## Tl2SBr5Cl [#107]
optPBE-vdW results
unit cell volume: 551.9 Å³
number of formula units Z: 2
volume per atom: 30.66 Å³

## lanthanum sulfoiodide [#166]
optB88-vdW results
unit cell volume (hexagonal axes, 18 atoms): 639.2 Å³
volume per atom: 35.51 Å³

## AlGa3Sb4O16 [#5]
DFT (r2SCAN) results
unit cell volume: 502.7 Å³
number of formula units Z: 2
volume per atom: 10.47 Å³

## AlGa2N3 [#42]
rVV10 results
unit cell volume (Z = 4): 336.5 Å³

## ZrCu2 [I4/mmm]
DFT (r2SCAN) results
unit cell volume: 91.50 Å³
number of atoms in the cell: 6

## CsNaMgO2 [C2/c]
DFT (LDA) results
unit cell volume: 318.9 Å³
number of atoms in the cell: 20
volume per atom: 15.95 Å³

## BaCrF4 [#140]
r2SCAN+U results
unit cell volume: 405.8 Å³
number of formula units Z: 4

## La6Co2Pd [P-31c]
BEEF-vdW results
unit cell volume (Z = 2): 581.1 Å³

## Zn2SO [#115]
BLYP results
unit cell volume: 66.98 Å³
number of atoms in the cell: 4

## SnGeO4 [#150]
DFT (PBEsol) results
unit cell volume: 244.4 Å³
number of atoms in the cell: 12

## CsPbHgBr3 [#12]
r2SCAN+rVV10 results
unit cell volume (24 atoms): 863.5 Å³
volume per atom: 35.98 Å³

## LiPbCrCl6 [#163]
r2SCAN+U results
unit cell volume: 435.1 Å³
number of formula units Z: 2